Computed values

Compound; Space group; Theory; Volume of the conventional unit cell [Å³]; Number of atoms in the cell; Volume per atom [Å³]
tetragonal F2 O1 Ta1; P4/mmm; r²SCAN; 64.01; 4; 16.00